Formula & Space group & System & Theory & Remark & Result \\
\hline
Au$_{2}$HfS$_{3}$ & R-3m & - & r²SCAN+rVV10 & - & atomic volume 20.1 Å^3/atom \\
ZnTi$_{5}$N$_{6}$ & C2/m & - & r²SCAN & - & absorption cross section per particle volume (C$_{abs}$/V) for a small sphere immersed in water, 400 to 700 nm 27 μm²/μm³; absorption cross section per particle volume (C$_{abs}$/V) for a small sphere immersed in water, 700 to 1350 nm 7.3 μm²/μm³ \\
CsBeCl$_{3}$ & C2/m & - & r²SCAN+rVV10 & - & first moment of the normalized cesium partial phonon density of states 56 1/cm; first moment of the normalized beryllium partial phonon density of states 498 1/cm; first moment of the normalized chlorine partial phonon density of states 164 1/cm \\
SnSb$_{2}$Te$_{4}$(0001)/Ca$_{2}$Ge(100) heterojunction & - & - & r²SCAN+rVV10 with HSE06 band edges & - & band offset VBM(SnSb$_{2}$Te$_{4}$) − VBM(Ca$_{2}$Ge) -0.24 eV; band offset CBM(SnSb$_{2}$Te$_{4}$) − CBM(Ca$_{2}$Ge) -0.71 eV \\
AuAg2In & I4/mmm & - & r²SCAN & - & lowest q = 0 optical phonon frequency ν$_{opt}$ (minus sign if imaginary) 70.83 1/cm \\
Bi$_{25}$GaO$_{39}$ & P1 & Ga antisite on the Bi site, Wyck. 1a, frac. coords. 0.25 0.07 0.58 & r²SCAN with HSE06 band edges & further charges may be stable & ZPL energy for hole capture by the -2 charge state 2.49 eV; relaxation energy for hole capture in charge state -2 0.81 eV; average phonon energy for hole capture in charge state -2 45 meV; Huang–Rhys factor S (lower bound, hole capture, q = -2) 17.9; classical barrier for nonradiative hole capture in charge state -2 0.87 eV; photoluminescence peak energy for radiative recombination of a valence-band hole with the defect in charge state -2 1.68 eV \\
YCo$_{2}$CP & Cmcm & - & r²SCAN & - & fractional change in magnetic moment per fractional change in volume 8.83; bulk modulus −V(∂P/∂V) 172 GPa \\
BaPbTeO6 & P312 & - & r²SCAN & - & formation energy relative to the convex hull 0.0 meV/atom; cohesive energy (E$_{coh}$) 4.33 eV per atom; crystal density 6.29 g/cm^3; formation energy with SOC -1.612 eV per atom \\
Zr$_{4}$ZnC$_{2}$Bi & P-6m2 & - & r²SCAN & - & atomic volume 17.9 Å^3/atom \\
Sr-hardystonite (strontium zinc silicate) & - & Si antisite on the Zn site & r²SCAN with HSE06 band edges & further charges may be stable & PL FWHM (300 K, hole capture, initial charge 0) 0.91 eV \\
Bi$_{2}$In$_{4}$S$_{9}$ & P-3c1 & Er dopant on a Bi site, at the chemical potential limit most favorable to the defect & r²SCAN with HSE06 band edges & - & midgap formation energy 0.05 eV \\
Li2HfN2 & P-3m1 & - & r²SCAN & - & average volume of lithium atoms by Bader partitioning 2.9 Å3; average volume of hafnium atoms by Bader partitioning 10.5 Å3; average volume of nitrogen atoms by Bader partitioning 16.5 Å3 \\
La$_{2}$YIn$_{3}$ & P4/mmm & - & r²SCAN & - & Drude plasma energy ħΩ_p 3.15 eV; √⟨v_F²⟩ 4.85 ×10⁵ m/s; resistivity–mean free path product (ρλ) 28.8 ×10⁻¹⁶ Ω m²; min. plasma freq. 2.50 eV; maximum plasma frequency 3.43 eV; resistivity–mean free path product along the best axis 23.9 ×10⁻¹⁶ Ω m² \\
Li4Fe3Nb2V3O16 & P1 & - & r²SCAN+U & - & formation energy relative to the convex hull 30 meV/atom; crystal density 4.49 g/cm^3 \\
La$_{6}$GaSn$_{2}$ & P-62m & (10-10) surface, 14.1-Å-thick slab & PET-OMAD-S (machine-learned potential) & - & surface energy 0.67 J/m2 \\
GeTeSe glass (atomic ratio Ge:Te:Se = 25:30:45) & - & - & r²SCAN with HSE06's shift & a learned potential made the glass & index of refraction at 1550 nm 2.921 \\
PdBaSiGe2 & I4mm, no. 107 & ε_biax = +0.75% in the (001) plane & r²SCAN & - & lattice parameter along the a axis 4.579 Å; length of lattice vector c 10.14 Å; crystal density 6.517 g/cm^3; ⟨d$_{NN}$⟩ 2.709 Å; d$_{min}$(Ge–first shell) 2.566 Å; longest Ge–neighbour distance in the first coordination sphere 2.683 Å \\
Fe$_{4}$Co$_{3}$ & R-3m & (11-20) surface & r²SCAN & - & E$_{vac}$ − E$_{F}$ 4.88 eV \\
matlockite-type barium hydride chloride & - & - & HSE & - & calculated electronic band gap 4.55 eV \\
LuMoN$_{3}$ & Cmcm & - & mBEEF & doubtful & electron effective mass 0.79 mₑ \\
TlIn5Se7 & P21/m & - & r²SCAN+rVV10 & - & formation energy relative to the convex hull 0.0 meV/atom; cohesive energy (E$_{coh}$) 3.33 eV per atom; crystal density 6.54 g/cm^3; formation energy with SOC -0.663 eV per atom \\
InAsSe$_{3}$ & Cmc2$_{1}$ & n-type conduction & HSE06 + spin-orbit coupling & - & highest power factor normalised by the relaxation time at 300 K with a Seebeck coefficient of magnitude no less than 100 microvolts per K 5.2 ×10¹⁰ W/(m K² s); highest power factor normalised by the relaxation time at 600 K with a Seebeck coefficient of magnitude no less than 100 microvolts per K 32 ×10¹⁰ W/(m K² s) \\
KAgSc$_{2}$Br$_{8}$ & P2/m & - & r²SCAN+rVV10 & - & atomic volume 30.0 Å^3/atom \\
La$_{2}$Ti$_{4}$O$_{11}$ & R3c & - & HSE & - & calculated electronic band gap 4.34 eV \\